DFT results

[PBEsol, harmonic] Os2LuSi2 (space group I4/mmm): PBEsol first phonon gap edge ratio (upper/lower, 1 if gapless) = 1.92, ZPE (PBEsol) = 41.9 meV atom⁻¹, vibrational contribution to the entropy at T = 298 K from DFT-PBEsol = 150.5 J/(mol K), PBEsol harmonic phonon heat capacity C_V at 298 K = 110.0 J/(mol K)
[PBEsol] nickel monoaluminide (NiAl) (space group P-6m2): frequency of the lowest Γ-point optical mode (negative values denote imaginary frequencies) = 221.7 cm-1, mean coefficient of linear thermal expansion at T = 300 K = 11.76 ppm/°C, linear thermal expansion coefficient perpendicular to the c axis at 300 K = 13.80 ppm/°C, CTE ∥ c at 300 K = 7.681 ppm/°C, Grüneisen constant γ at 300 K = 1.789, C_p at 300 K = 45.66 J/(mol K) [measured: NiAl (B2 (CsCl type), Pm-3m): linear thermal expansion coefficient 15.1 10⁻⁶/K; NiAl (Pm-3m): heat capacity 10.984 cal/(mol K) (298 K)]